Computed values

When a-Zn₂₇.₅Ge₁₂.₉In₂.₆O₅₇.₁ is calculated with r²SCAN+rVV10 (remark: a learned potential made the glass), the harmonic lattice specific heat C_V at 100 K is 0.224 J g⁻¹ K⁻¹, the harmonic lattice specific heat C_V at 150 K is 0.319 J g⁻¹ K⁻¹, the harmonic lattice specific heat C_V at 200 K is 0.391 J g⁻¹ K⁻¹, the harmonic lattice specific heat C_V at 250 K is 0.445 J g⁻¹ K⁻¹, the harmonic lattice specific heat C_V at 300 K is 0.485 J g⁻¹ K⁻¹ and the harmonic lattice specific heat C_V at 400 K is 0.536 J g⁻¹ K⁻¹.
We ran r²SCAN+rVV10 on amorphous germanium-antimony-tellurium (24 at.% Ge, 8 at.% Sb and 68 at.% Te) (remark: a learned potential made the glass) and found that its harmonic lattice specific heat C_V at 500 K is 0.217 J g⁻¹ K⁻¹ and its harmonic lattice specific heat C_V at 600 K is 0.217 J g⁻¹ K⁻¹.
We ran r²SCAN+rVV10 on a-Al₂₇.₉Sc₁₀.₂Si₆.₂O₂₇.₈N₂₇.₈ (remark: a learned potential made the glass) and found that its harmonic lattice specific heat C_V at 100 K is 0.207 J g⁻¹ K⁻¹, its harmonic lattice specific heat C_V at 150 K is 0.369 J g⁻¹ K⁻¹, its harmonic lattice specific heat C_V at 200 K is 0.514 J g⁻¹ K⁻¹, its harmonic lattice specific heat C_V at 250 K is 0.632 J g⁻¹ K⁻¹, its harmonic lattice specific heat C_V at 300 K is 0.726 J g⁻¹ K⁻¹ and its harmonic lattice specific heat C_V at 400 K is 0.855 J g⁻¹ K⁻¹.
When a-Si:H (55 at.% Si and 45 at.% H, density 1.650 g/cm³) is calculated with r²SCAN+rVV10 (remark: a learned potential made the glass), the harmonic lattice specific heat C_V at 500 K is 1.18 J g⁻¹ K⁻¹ and the harmonic lattice specific heat C_V at 600 K is 1.24 J g⁻¹ K⁻¹.
We ran r²SCAN+rVV10 on a-Si0.66B0.34O0.56N0.84 (remark: a learned potential made the glass) and found that its harmonic lattice specific heat C_V at 100 K is 0.201 J g⁻¹ K⁻¹, its harmonic lattice specific heat C_V at 150 K is 0.356 J g⁻¹ K⁻¹, its harmonic lattice specific heat C_V at 200 K is 0.499 J g⁻¹ K⁻¹, its harmonic lattice specific heat C_V at 250 K is 0.628 J g⁻¹ K⁻¹, its harmonic lattice specific heat C_V at 300 K is 0.739 J g⁻¹ K⁻¹ and its harmonic lattice specific heat C_V at 400 K is 0.914 J g⁻¹ K⁻¹.
We ran r²SCAN+rVV10 on a-Zn₃₂In₁₄.₄O₅₃.₆ (remark: a learned potential made the glass) and found that its harmonic lattice specific heat C_V at 500 K is 0.498 J g⁻¹ K⁻¹ and its harmonic lattice specific heat C_V at 600 K is 0.511 J g⁻¹ K⁻¹.
We ran r²SCAN+rVV10 on a-Sn₂₀.₄Ga₁₀.₆W₃.₁O₆₅.₉ (remark: a learned potential made the glass) and found that its harmonic lattice specific heat C_V at 500 K is 0.461 J g⁻¹ K⁻¹ and its harmonic lattice specific heat C_V at 600 K is 0.478 J g⁻¹ K⁻¹.
We ran r²SCAN+rVV10 on a-Si₂₈Zr₃Al₂.₇O₆₆.₂ (remark: a learned potential made the glass; the cells have voids) and found that its harmonic lattice specific heat C_V at 500 K is 0.899 J g⁻¹ K⁻¹ and its harmonic lattice specific heat C_V at 600 K is 0.957 J g⁻¹ K⁻¹.
When amorphous Sb27Ge5Te56S12 is calculated with r²SCAN+rVV10 (remark: a learned potential made the glass), the harmonic lattice specific heat C_V at 100 K is 0.178 J g⁻¹ K⁻¹, the harmonic lattice specific heat C_V at 150 K is 0.199 J g⁻¹ K⁻¹, the harmonic lattice specific heat C_V at 200 K is 0.208 J g⁻¹ K⁻¹, the harmonic lattice specific heat C_V at 250 K is 0.213 J g⁻¹ K⁻¹, the harmonic lattice specific heat C_V at 300 K is 0.216 J g⁻¹ K⁻¹ and the harmonic lattice specific heat C_V at 400 K is 0.219 J g⁻¹ K⁻¹.
When iron-cobalt-phosphorus amorphous alloy (83 at.% Fe, 5 at.% Co and 12 at.% P) is calculated with r2SCAN (remark: a learned potential made the glass), the harmonic lattice specific heat C_V at 500 K is 0.455 J g⁻¹ K⁻¹ and the harmonic lattice specific heat C_V at 600 K is 0.460 J g⁻¹ K⁻¹.
When a-Al₁₉.₈Si₁₉.₁O₄₇.₇N₁₃.₄ is calculated with r²SCAN+rVV10 (remark: a learned potential made the glass), the harmonic lattice specific heat C_V at 500 K is 0.989 J g⁻¹ K⁻¹ and the harmonic lattice specific heat C_V at 600 K is 1.05 J g⁻¹ K⁻¹.
We ran r²SCAN+rVV10 on a-Si₁₇.₆B₁₀.₉Ti₆.₇O₆₄.₉ (remark: a learned potential made the glass) and found that its harmonic lattice specific heat C_V at 100 K is 0.282 J g⁻¹ K⁻¹, its harmonic lattice specific heat C_V at 150 K is 0.428 J g⁻¹ K⁻¹, its harmonic lattice specific heat C_V at 200 K is 0.553 J g⁻¹ K⁻¹, its harmonic lattice specific heat C_V at 250 K is 0.658 J g⁻¹ K⁻¹, its harmonic lattice specific heat C_V at 300 K is 0.747 J g⁻¹ K⁻¹ and its harmonic lattice specific heat C_V at 400 K is 0.885 J g⁻¹ K⁻¹.
We ran r²SCAN+rVV10 on amorphous B52Si35Ca13 oxide (remark: a learned potential made the glass; the cells have voids) and found that its harmonic lattice specific heat C_V at 500 K is 1.06 J g⁻¹ K⁻¹ and its harmonic lattice specific heat C_V at 600 K is 1.13 J g⁻¹ K⁻¹.
When a-La₂₃.₁Al₁₂.₂Hf₃.₉O₆₀.₈ is calculated with r²SCAN+rVV10 (remark: a learned potential made the glass), the harmonic lattice specific heat C_V at 100 K is 0.174 J g⁻¹ K⁻¹, the harmonic lattice specific heat C_V at 150 K is 0.249 J g⁻¹ K⁻¹, the harmonic lattice specific heat C_V at 200 K is 0.304 J g⁻¹ K⁻¹, the harmonic lattice specific heat C_V at 250 K is 0.344 J g⁻¹ K⁻¹, the harmonic lattice specific heat C_V at 300 K is 0.373 J g⁻¹ K⁻¹ and the harmonic lattice specific heat C_V at 400 K is 0.410 J g⁻¹ K⁻¹.
When a-B₂₈.₇Ca₁₄.₁O₅₇.₂ is calculated with r²SCAN+rVV10 (remark: a learned potential made the glass), the harmonic lattice specific heat C_V at 100 K is 0.316 J g⁻¹ K⁻¹, the harmonic lattice specific heat C_V at 150 K is 0.476 J g⁻¹ K⁻¹, the harmonic lattice specific heat C_V at 200 K is 0.607 J g⁻¹ K⁻¹, the harmonic lattice specific heat C_V at 250 K is 0.718 J g⁻¹ K⁻¹, the harmonic lattice specific heat C_V at 300 K is 0.811 J g⁻¹ K⁻¹ and the harmonic lattice specific heat C_V at 400 K is 0.957 J g⁻¹ K⁻¹.
We ran r²SCAN+rVV10 on a-B₂₃.₄Mg₂₀.₈O₅₅.₈ (remark: a learned potential made the glass) and found that its harmonic lattice specific heat C_V at 100 K is 0.317 J g⁻¹ K⁻¹, its harmonic lattice specific heat C_V at 150 K is 0.510 J g⁻¹ K⁻¹, its harmonic lattice specific heat C_V at 200 K is 0.669 J g⁻¹ K⁻¹, its harmonic lattice specific heat C_V at 250 K is 0.800 J g⁻¹ K⁻¹, its harmonic lattice specific heat C_V at 300 K is 0.906 J g⁻¹ K⁻¹ and its harmonic lattice specific heat C_V at 400 K is 1.07 J g⁻¹ K⁻¹.
We ran r²SCAN+rVV10 on a-La₃₆.₂Hf₃.₁O₆₀.₆ (remark: a learned potential made the glass) and found that its harmonic lattice specific heat C_V at 500 K is 0.358 J g⁻¹ K⁻¹ and its harmonic lattice specific heat C_V at 600 K is 0.364 J g⁻¹ K⁻¹.
When amorphous Hf70Nb30 oxide is calculated with r²SCAN+rVV10 (remark: a learned potential made the glass), the harmonic lattice specific heat C_V at 100 K is 0.130 J g⁻¹ K⁻¹, the harmonic lattice specific heat C_V at 150 K is 0.196 J g⁻¹ K⁻¹, the harmonic lattice specific heat C_V at 200 K is 0.247 J g⁻¹ K⁻¹, the harmonic lattice specific heat C_V at 250 K is 0.286 J g⁻¹ K⁻¹, the harmonic lattice specific heat C_V at 300 K is 0.315 J g⁻¹ K⁻¹ and the harmonic lattice specific heat C_V at 400 K is 0.352 J g⁻¹ K⁻¹.
We ran r²SCAN+rVV10 on a-Hf₁₈.₂Al₁₄.₉Zn₄.₁O₆₂.₈ (remark: a learned potential made the glass) and found that its harmonic lattice specific heat C_V at 500 K is 0.442 J g⁻¹ K⁻¹ and its harmonic lattice specific heat C_V at 600 K is 0.459 J g⁻¹ K⁻¹.
We ran r²SCAN+rVV10 on amorphous gallium-arsenic-tellurium (17 at.% Ga, 50 at.% As and 33 at.% Te) (remark: a learned potential made the glass) and found that its harmonic lattice specific heat C_V at 500 K is 0.269 J g⁻¹ K⁻¹ and its harmonic lattice specific heat C_V at 600 K is 0.270 J g⁻¹ K⁻¹.
We ran r²SCAN+rVV10 on amorphous germanium-arsenic-tellurium (36 at.% Ge, 18 at.% As and 46 at.% Te) (remark: a learned potential made the glass) and found that its harmonic lattice specific heat C_V at 500 K is 0.250 J g⁻¹ K⁻¹ and its harmonic lattice specific heat C_V at 600 K is 0.251 J g⁻¹ K⁻¹.
When amorphous antimony-tellurium (46 at.% Sb and 54 at.% Te) is calculated with r²SCAN+rVV10 (remark: a learned potential made the glass), the harmonic lattice specific heat C_V at 100 K is 0.170 J g⁻¹ K⁻¹, the harmonic lattice specific heat C_V at 150 K is 0.185 J g⁻¹ K⁻¹, the harmonic lattice specific heat C_V at 200 K is 0.191 J g⁻¹ K⁻¹, the harmonic lattice specific heat C_V at 250 K is 0.194 J g⁻¹ K⁻¹, the harmonic lattice specific heat C_V at 300 K is 0.196 J g⁻¹ K⁻¹ and the harmonic lattice specific heat C_V at 400 K is 0.197 J g⁻¹ K⁻¹.
We ran r²SCAN+rVV10 on amorphous As33Se43S24 (remark: a learned potential made the glass) and found that its harmonic lattice specific heat C_V at 100 K is 0.244 J g⁻¹ K⁻¹, its harmonic lattice specific heat C_V at 150 K is 0.297 J g⁻¹ K⁻¹, its harmonic lattice specific heat C_V at 200 K is 0.325 J g⁻¹ K⁻¹, its harmonic lattice specific heat C_V at 250 K is 0.341 J g⁻¹ K⁻¹, its harmonic lattice specific heat C_V at 300 K is 0.350 J g⁻¹ K⁻¹ and its harmonic lattice specific heat C_V at 400 K is 0.361 J g⁻¹ K⁻¹.
When amorphous Fe73B17Cr10 is calculated with r2SCAN (remark: a learned potential made the glass), the harmonic lattice specific heat C_V at 100 K is 0.238 J g⁻¹ K⁻¹, the harmonic lattice specific heat C_V at 150 K is 0.337 J g⁻¹ K⁻¹, the harmonic lattice specific heat C_V at 200 K is 0.395 J g⁻¹ K⁻¹, the harmonic lattice specific heat C_V at 250 K is 0.430 J g⁻¹ K⁻¹, the harmonic lattice specific heat C_V at 300 K is 0.453 J g⁻¹ K⁻¹ and the harmonic lattice specific heat C_V at 400 K is 0.479 J g⁻¹ K⁻¹.